Computed values

According to HSE06+SOC, InMo3Se3 in P6_3/m, No. 176 has a thermoelectric power of the undoped crystal at 300 K of 9 uV/K, a thermoelectric power of the undoped crystal at 600 K of 2 uV/K and a thermoelectric power of the undoped crystal at 900 K of -1 uV/K. At the r2SCAN+SOC level, CdSb2 in I4_122, No. 98 (remark: The undoped crystal's own electrons and holes change the coefficient by 10 μV/K or more up to 10¹⁸ per cm³ at 300 K, up to 10¹⁹ at 600 K and up to 10²⁰ at 900 K, and the second set's often at heavier doping and lower temperature too. Those values, of which some even have their sign reversed, hang on the gap, and on giving electrons and holes the same relaxation time. r2SCAN usually makes a gap too narrow. HSE06 gives these bands a gap of 0.34 eV) shows a Seebeck tensor component S_aa at 300 K without doping of -44 uV/K, a Seebeck tensor component S_aa at 600 K without doping of -12 uV/K, a Seebeck tensor component S_aa at 900 K without doping of -30 uV/K, a Seebeck coefficient along c at zero doping and T = 300 K of -105 uV/K, a Seebeck coefficient along c at zero doping and T = 600 K of -128 uV/K and a Seebeck coefficient along c at zero doping and T = 900 K of -131 uV/K. At the HSE06+SOC level, Li2BaMg2Si2 in R-3m, No. 166 shows a Seebeck tensor component S_aa at 300 K without doping of 22 uV/K, a Seebeck tensor component S_aa at 600 K without doping of 21 uV/K, a Seebeck tensor component S_aa at 900 K without doping of 17 uV/K, a Seebeck coefficient along c at zero doping and T = 300 K of -166 uV/K, a Seebeck coefficient along c at zero doping and T = 600 K of -155 uV/K and a Seebeck coefficient along c at zero doping and T = 900 K of -152 uV/K. According to r2SCAN+SOC, Na2PdH2 in I4/mmm, No. 139 (remark: The undoped crystal's own electrons and holes change the coefficient by 10 μV/K or more up to 10²⁰ per cm³ at 300 K, up to 10²¹ at 600 K and up to 10²¹ at 900 K, and the second set's often at heavier doping and lower temperature too. Those values, of which some even have their sign reversed, hang on the overlap, and on giving electrons and holes the same relaxation time. r2SCAN can close a real gap. HSE06 gives these bands no gap) has a Seebeck tensor component S_aa at 300 K without doping of -27 uV/K, a Seebeck tensor component S_aa at 600 K without doping of -44 uV/K, a Seebeck tensor component S_aa at 900 K without doping of -54 uV/K, a Seebeck coefficient along c at zero doping and T = 300 K of -44 uV/K, a Seebeck coefficient along c at zero doping and T = 600 K of -79 uV/K and a Seebeck coefficient along c at zero doping and T = 900 K of -100 uV/K. According to r2SCAN+SOC, YAsTe in Pnma, No. 62 (remark: The undoped crystal's own electrons and holes change the coefficient by 10 μV/K or more up to 10²¹ per cm³ at 300 K, up to 10²¹ at 600 K and up to 10²¹ at 900 K, and the second set's often at heavier doping and lower temperature too. Those values, of which some even have their sign reversed, hang on the overlap, and on giving electrons and holes the same relaxation time. r2SCAN can close a real gap. HSE06 gives these bands no gap) has a Seebeck coefficient S_b of the undoped material at 300 K of -20 uV/K, a Seebeck coefficient S_b of the undoped material at 600 K of -46 uV/K and a Seebeck coefficient S_b of the undoped material at 900 K of -64 uV/K. At the r2SCAN+SOC level, marcasite FeTe2 (remark: The undoped crystal's own electrons and holes change the coefficient by 10 μV/K or more up to 10¹⁹ per cm³ at 600 K and up to 10²⁰ at 900 K, and the second set's often at heavier doping and lower temperature too. Those values hang on the gap, and on giving electrons and holes the same relaxation time. r2SCAN usually makes a gap too narrow) shows a thermoelectric power of the undoped crystal at 300 K of 414 uV/K, a thermoelectric power of the undoped crystal at 600 K of 172 uV/K and a thermoelectric power of the undoped crystal at 900 K of 62 uV/K. According to HSE06+SOC, SrAg2SnSe4 in I222 has a Seebeck coefficient along c at zero doping and T = 300 K of -420 uV/K, a Seebeck coefficient along c at zero doping and T = 600 K of -229 uV/K and a Seebeck coefficient along c at zero doping and T = 900 K of -156 uV/K. According to HSE06+SOC, AuTeI in P2_1/c, No. 14 has an intrinsic Seebeck coefficient along the direction of highest electrical conductivity at 600 K of 315 uV/K, an intrinsic Seebeck coefficient along the direction of highest electrical conductivity at 900 K of 155 uV/K, an intrinsic thermopower along the second most conductive direction at 600 K of -598 uV/K, an intrinsic thermopower along the second most conductive direction at 900 K of -418 uV/K, a Seebeck coefficient S of the undoped material at 600 K along the principal axis of lowest conductivity of 105 uV/K and a Seebeck coefficient S of the undoped material at 900 K along the principal axis of lowest conductivity of 172 uV/K.